Calculated properties

crystal, space group, case, functional, remark, electron effective mass [m_e], observed
YVPt2Sn2, Pmn21, -, r²SCAN, -, 1.40, -
RbBa2IO6, R-3, -, r²SCAN, -, 0.63, -
MgCo5MnO12, P1, -, r2SCAN+U+rVV10, -, 5.60, -
Mg3MnO4, Cmmm, -, LDA+U, -, 0.33, -
ordered CuLuSe1.75S0.25, Imm2, -, mBJ, -, 0.34, -
talc (Mg3Si4O10(OH)2), P-1, -, r2SCAN+rVV10, -, 0.50, -
ordered W0.25Mo0.75S1.5Se0.5, Imm2, -, r2SCAN+rVV10, -, 0.62, -
EuFeOSe, Cmc21, -, r²SCAN, -, 1.50, -
Rb3Bi3Te2SSe3, Cm, -, r²SCAN, -, 0.20, -
Bi2ClF5, Immm, -, r²SCAN, -, 0.47, -
Hf2GeSiO8, P-4m2, "+1.5% biaxial strain in the (001) plane, other dimensions held", PBEsol, -, 0.58, -
SrCuH3, Cmc21, -, r²SCAN, -, 0.62, -
Ga2TeSe4, I4/m, -, GLLB-SC, -, 0.27, -
Pb4LuSb3O13, R3m, -, r²SCAN, -, 0.34, -
ordered In0.8Al0.2N, Imm2, -, HSE06, -, 0.11, -
RbNaLiSb, R3m, -, r²SCAN, -, 0.17, -
NaTl2GaBr4, P2/m, -, r2SCAN+rVV10, -, 0.34, -
Li2KICl2, I-42m, -, AM05, -, 0.41, -
C9H10As2, P21, -, GLLB-SC, doubtful, 4.29, -
C10H15N3O2, P2/c, -, r2SCAN+rVV10, -, 11.00, -
LuOAt, P4/nmm, -, r2SCAN+rVV10, -, 1.60, -
cotunnite-type CdF2, -, +2% (010) biaxial strain, r²SCAN, -, 0.36, unstrained CdF2 (Fm-3m): electron mass = 0.4 m_e
CaZn2(OH)6·2H2O, P21/c, -, r²SCAN, -, 0.48, -
K2TiCl4F, P4/mmm, -, r2SCAN+U+rVV10, -, 9.70, -
KAl5S8, C2/m, -, r²SCAN, -, 0.83, -
FrPdIO6, P312, -, r²SCAN, -, 2.90, -
RbK4AgAs2, R-3m, -, LAK, -, 0.22, -
Bi2InTaO7, Imma, -, r²SCAN, -, 0.60, -
CdZnSnO4, Pmma, -3% [001] uniaxial strain, r²SCAN, -, 0.21, -
Fe2GeI8, C2/m, -, r2SCAN+U+rVV10, -, 8.40, -
Bi2InSe4Cl, C2/m, -, PBEsol, -, 0.20, -
InAl4BiSb4, Cm, -, r²SCAN, -, 0.07, -